First-principles data

With r2SCAN+rVV10, we obtain for a (101)-oriented spinel CuInSnS4 surface [Imma, #74] a surface energy of 0.65 J/m².
With PBE0, we obtain for the B–Ge complex (BAl–GeAl) in AlN a transition level above valence band (+1/-1) of 4.85 eV.
Calculations on Sc2TeSe [R3m] with DFT-HSE06 yield an energy of formation of -1.56 eV per atom.
Calculations on Ag8Sn3 [C2/m] with DFT-PBEsol yield an energy of formation of -0.02 eV per atom.
Calculations on half-Heusler LiZnAs [F-43m] with DFT-r2SCAN yield an elastic constant (C11) of 115 GPa, an elastic constant (C12) of 34.2 GPa and an elastic constant (C44) of 51.7 GPa.
With DFT-PBEsol, we obtain for Pr3Si2B15 [Pmma, #51] a volume of 11.2 Å³ per atom.
With DFT-PBEsol, we obtain for ordered GaTe0.5Se0.5 [R-3m, #166] ([11-20], [1-100] shear strain component = +4.5%) (remark: doubtful: the differences between the cells may be largely numerical noise or rounding) a Drude plasma energy (mean over directions) of 7.351 eV and a resistivity times mean free path, ρλ (mean over directions) of 10.05 10⁻¹⁶ Ω m².
With DFT-PBEsol, we obtain for NaLi2MoO4 [I-42m, #121] (at the lattice parameters of NaLi2CrO4) a density of states within about 0.2 eV of the Fermi level of 0.558 states/eV per atom, a spin polarisation near the Fermi level of 99.61 % and a largest spin moment on one atom of 0.738 μB.